Computed values

| compound | symmetry | system | method | remark | result |
|---|---|---|---|---|---|
| Ag4HgGe2S7 | Cc | - | HSE06 | - | computed smallest valence-to-conduction band separation at the same k-point 1.68 eV; computed electronic band gap E_g with SOC included 1.62 eV |
| CuMoVTa | No. 216 | - | PET-OMat-S (machine-learned potential) | - | mean atomic volume 15.0 Å3/atom |
| non-crystalline In0.56Sn0.37Ge0.07O1.72 | - | - | r²SCAN+rVV10 | a learned potential made the glass | harmonic vibrational heat capacity per unit mass at 500 K 0.433 kJ/(kg K); harmonic vibrational heat capacity per unit mass at 600 K 0.447 kJ/(kg K) |
| C4H16Cl6N2Pt | No. 71 | at 8 GPa | r²SCANh | - | computed electronic band gap 2.81 eV |
| cubic ZnS (110)/cubic AlSb (110) | - | - | r²SCAN+rVV10 with HSE06 band edges | - | valence band offset of ZnS with respect to AlSb -1.50 eV; conduction band offset of ZnS with respect to AlSb 0.350 eV |
| P6/mmm VB2(10-11) on Pnma GeSe(100) | - | - | r²SCAN+rVV10 | this method failed a lab check: work of separation | ideal work of separation 0.901 J/m^2 |
| Pd5Cr | No. 189 | - | PBEsol | - | 300 K current-weighted mean free path of conduction electrons 2.3 nm; absolute spin polarisation of the current 0.0 % |
| Sn2Hg3Rb2S8 | No. 14 | - | r²SCAN+rVV10 | - | n(Sn 5p) per atom summed over filled states 2.0; n(S 3p) per atom summed over filled states 4.8; VBM-referenced center of mass of the occupied S 3p partial DOS -1.75 eV |
| ZnCdMg2O4 | No. 121 | point defect Al_Mg | HSE06 | further charges may be stable | (0/+1) defect level above the top of the valence band 2.92 eV; donor ionization energy (0/+1) 0.07 eV |
| junction between AlAs0.75P0.25 and Al0.4375Ga0.5625As, strained to Al0.4375Ga0.5625As (001) | - | - | HSE06 + SOC | - | conduction band offset of Al0.4375Ga0.5625As with respect to AlAs0.75P0.25 0.385 eV; valence band offset of AlAs0.75P0.25 with respect to Al0.4375Ga0.5625As -0.406 eV; computed band gap E_g of AlAs0.75P0.25 1.931 eV; computed band gap E_g of Al0.4375Ga0.5625As 1.910 eV |
| Zr5BaN7 | No. 63 | - | r2SCAN | - | perceptual lightness L* 55; CIE 1976 a* coordinate -2; CIELAB b* -11; chroma C* 11 |
| Sn6PtNi2 | No. 162 | 119Sn Mössbauer spectrum | r2SCAN | - | Sn Mössbauer shift δ (w.r.t. CaSnO3 or SnO2) 2.27 mm/s; QS(Sn) 1.15 mm/s; EFG V_zz (Sn) -12.8 ×10²¹ V/m²; η_Q(Sn) 0.74 |